DFT results

According to r2SCAN+rVV10, TlCd2InBr6 (C2/c) has a unit cell volume (40 atoms) of 1288 Å³.
According to r2SCAN+rVV10, K<sub>3</sub>Er<sub>2</sub>SbTe<sub>6</sub> (C2/m, monoclinic) has a unit cell volume (Z = 2) of 830.2 Å³ and a volume per atom of 34.59 Å³.
According to DFT-PBE, SrMg<sub>2</sub> Laves phase has a unit cell volume (12 atoms) of 375.8 Å³.
According to MACE-MPA-0+D3(BJ) (machine-learned potential), cerium zirconium oxide (Ce<sub>2</sub>ZrO<sub>6</sub>) (P-3m1, trigonal) has a unit cell volume (9 atoms) of 113.6 Å³ and a volume per atom of 12.62 Å³.
At the DFT-PBEsol level, KBiSeTe (R3m) shows a unit cell volume (hexagonal axes) of 392.5 Å³, a number of formula units Z of 3 and a volume per atom of 32.71 Å³.
At the r2SCAN+U level, fluorite-type MnF<sub>2</sub> shows a unit cell volume (12 atoms) of 138.7 Å³ and a volume per atom of 11.56 Å³.
According to r2SCAN+rVV10, Ca2GaGeN (P21/m) has a unit cell volume (Z = 2) of 199.3 Å³ and a volume per atom of 19.93 Å³.
At the DFT-r2SCAN level, thallium mercury tin selenide (Tl<sub>2</sub>HgSnSe<sub>4</sub>) (I-42m, tetragonal) shows a unit cell volume of 464.0 Å³ and a number of atoms in the cell of 16.
At the DFT-r2SCAN level, MnCo5Ga4 (P4/mmm) shows a unit cell volume (Z = 1) of 116.9 Å³ and a volume per atom of 11.69 Å³.
According to DFT-r2SCAN, 312 MAX phase Hf<sub>3</sub>SnC<sub>2</sub> has a unit cell volume of 188.6 Å³ and a number of atoms in the cell of 12.
According to DFT-HSE06, TiIrGe (Pnma) has a unit cell volume of 180.9 Å³ and a number of atoms in the cell of 12.
According to DFT-r2SCAN, Li2Zr2Rh2TlBi (I-42d) has a unit cell volume (32 atoms) of 554.6 Å³.
At the DFT-PBEsol level, lanthanum aluminum indium oxide (La<sub>4</sub>AlIn<sub>3</sub>O<sub>4</sub>) (I4mm, tetragonal) shows a unit cell volume of 545.4 Å³ and a number of formula units Z of 2.
According to PET-OMat-S (machine-learned potential), cadmium zinc antimonide (CdZn<sub>2</sub>Sb<sub>2</sub>) (P-3m1, trigonal) has a unit cell volume of 124.9 Å³, a number of atoms in the cell of 5 and a volume per atom of 24.97 Å³.
According to r2SCAN+D3(BJ), indium gallium telluride (InGaTe<sub>2</sub>) (R3m, rhombohedral) has a unit cell volume (hexagonal axes) of 397.3 Å³ and a number of formula units Z of 3.
At the r2SCAN+U level, vanadium tungsten oxide (VWO<sub>4</sub>) (P-1, triclinic) shows a unit cell volume (12 atoms) of 130.3 Å³.
According to PET-OMAD-S (machine-learned potential), calcium ruthenium rhodium arsenide (CaRuRhAs<sub>2</sub>) (I-4m2, tetragonal) (remark: doubtful: it relaxed to a cell whose proportions differ from the given one's by over 8%) has a unit cell volume (10 atoms) of 176.6 Å³.
At the MACE-MPA-0 (machine-learned potential) level, yttrium scandium indium nitride (YScInN<sub>3</sub>) (Imm2, orthorhombic) shows a unit cell volume of 156.9 Å³ and a number of atoms in the cell of 12.
According to DFT-r2SCAN, BaLaAlSiO<sub>6</sub> (F-43m, cubic) has a unit cell volume (40 atoms) of 436.4 Å³.
At the rVV10 level, ScInSb2Se2Te4 (Pm) shows a unit cell volume of 308.2 Å³ and a number of atoms in the cell of 10.
At the MACE-MPA-0 (machine-learned potential) level, monoclinic Al2GaInO6 (No. 8) shows a unit cell volume of 223.2 Å³, a number of formula units Z of 2 and a volume per atom of 11.16 Å³.
At the DFT-r2SCAN level, Hg<sub>5</sub>Ga<sub>2</sub>Ge<sub>2</sub>Se<sub>11</sub> (P1, triclinic) shows a unit cell volume (Z = 1) of 564.0 Å³ and a volume per atom of 28.20 Å³.
According to DFT-PBEsol, cesium selenide (Cs<sub>2</sub>Se) (Fm-3m, cubic) has a unit cell volume of 572.3 Å³ and a number of atoms in the cell of 12.
At the SevenNet-0+D3(BJ) (machine-learned potential) level, Na<sub>5</sub>HCl<sub>2</sub>F<sub>2</sub> (C2/m, monoclinic) shows a unit cell volume of 327.5 Å³ and a number of atoms in the cell of 20.
According to rev-vdW-DF2, AlB<sub>5</sub>N<sub>5</sub>As (P-6m2, hexagonal) has a unit cell volume of 135.2 Å³ and a number of atoms in the cell of 12.
According to SevenNet-l3i5 (machine-learned potential), Mn3Co4Si (P4/mmm) (remark: doubtful: it relaxed to a cell whose proportions differ from the given one's by over 8%) has a unit cell volume (Z = 1) of 88.05 Å³.
At the DFT (LDA) level, Al<sub>2</sub>AsP (P-4m2, tetragonal) shows a unit cell volume of 84.68 Å³ and a number of formula units Z of 1.
At the r2SCAN+rVV10 level, barium gadolinium chloride (BaGd<sub>2</sub>Cl<sub>8</sub>) (C2/m, monoclinic) shows a unit cell volume (Z = 2) of 544.9 Å³ and a volume per atom of 24.77 Å³.
At the DFT (LDA) level, BiSb<sub>3</sub>Te<sub>6</sub> (Pm, monoclinic) shows a unit cell volume of 314.2 Å³ and a number of atoms in the cell of 10.
At the DFT-r2SCAN level, LuCuS2 (P3m1) shows a unit cell volume of 77.48 Å³, a number of atoms in the cell of 4 and a volume per atom of 19.37 Å³.
According to AM05, Zr2InAl (Pmmm) has a unit cell volume of 80.50 Å³, a number of formula units Z of 1 and a volume per atom of 20.12 Å³.
According to PBE+D3(BJ), vanadium tungsten molybdenum sulfide (V<sub>2</sub>WMoS<sub>8</sub>) (P-6m2, hexagonal) has a unit cell volume (12 atoms) of 202.6 Å³.